First-principles data

NdZn2 [Imma] by PBEsol, harmonic -> PBEsol vibrational entropy S_vib at 298 K 124.2 J/(mol K), lowest cell-doubling zone-boundary phonon frequency from PBEsol (imaginary frequencies given as negative) 44 cm⁻¹, PBEsol wavenumber of the highest mode at q = 0 with no LO-TO correction 188 cm⁻¹, average phonon wavenumber in GGA-PBEsol 117 cm⁻¹, zero-point vibrational energy calculated with PBEsol 21.8 meV/atom, ω_upper/ω_lower for the first phonon band gap (PBEsol, 1 if none) 1
RbDy2CuSe4 [Cmcm] by PBEsol, harmonic -> PBEsol vibrational entropy S_vib at 298 K 332.0 J/(mol K), lowest cell-doubling zone-boundary phonon frequency from PBEsol (imaginary frequencies given as negative) 19 cm⁻¹, PBEsol wavenumber of the highest mode at q = 0 with no LO-TO correction 208 cm⁻¹, average phonon wavenumber in GGA-PBEsol 120 cm⁻¹, zero-point vibrational energy calculated with PBEsol 22.4 meV/atom, ω_upper/ω_lower for the first phonon band gap (PBEsol, 1 if none) 1
HoAu3 [Pmmn] by PBEsol, harmonic -> PBEsol vibrational entropy S_vib at 298 K 192.4 J/(mol K), lowest cell-doubling zone-boundary phonon frequency from PBEsol (imaginary frequencies given as negative) 33 cm⁻¹, PBEsol wavenumber of the highest mode at q = 0 with no LO-TO correction 141 cm⁻¹, average phonon wavenumber in GGA-PBEsol 88 cm⁻¹, zero-point vibrational energy calculated with PBEsol 16.4 meV/atom, ω_upper/ω_lower for the first phonon band gap (PBEsol, 1 if none) 1